Computed values

ScNi in Pm-3m; PET-OMAD-S (machine-learned potential); unit cell volume (2 atoms): 30.39 Å³
Zn3BiPAs2 in P-6m2; DFT-PBEsol; unit cell volume: 183.8 Å³; number of atoms in the cell: 7; volume per atom: 26.25 Å³
La3Ru2Ge3 in C2/m; DFT-r2SCAN; unit cell volume (Z = 2): 378.2 Å³
AlRuF6 in P21/c; DFT-r2SCAN; unit cell volume: 181.8 Å³; number of atoms in the cell: 16
AlAgCu in Imma; DFT-PBEsol; cell volume (12 atoms): 183.2 Å³
CdHgSe2 in P-4m2; DFT (LDA); unit cell volume: 111.0 Å³; number of formula units Z: 1
Ca3BiTe4 in I4/mmm; r²SCAN+rVV10; unit cell volume (Z = 2): 523.0 Å³
Au2Cd3 in P-3m1; r²SCAN+rVV10; unit cell volume: 104.1 Å³; number of atoms in the cell: 5; volume per atom: 20.82 Å³
KIrSe2 in R-3m; DFT-r2SCAN; volume of the unit cell (hexagonal axes, Z = 3): 275.2 Å³
CoNi3Si8 in R-3m; DFT-r2SCAN; cell volume (hexagonal axes): 460.4 Å³; number of atoms in the cell: 36; volume per atom: 12.79 Å³
NaBaCoFeO4 in Pc; DFT-r2SCAN; cell volume (Z = 2): 241.9 Å³; volume per atom: 15.12 Å³
potassium tetraborate (K2B4O7) in P-1; HSEsol; unit-cell volume (Z = 4): 612.0 Å³
NaOsO3 in Pnma; LAK; unit-cell volume: 219.4 Å³; number of formula units Z: 4; volume per atom: 10.97 Å³
NiF3 in P21/c; r²SCAN+U; unit cell volume (16 atoms): 176.0 Å³
K2SnF6 in P-3m1; vdW-DF-cx; unit-cell volume (Z = 1): 141.1 Å³; volume per atom: 15.68 Å³
Fe9Pt2Co in P4/mmm; EAM (force field); volume of the unit cell: 138.3 Å³; number of atoms in the cell: 12; volume per atom: 11.53 Å³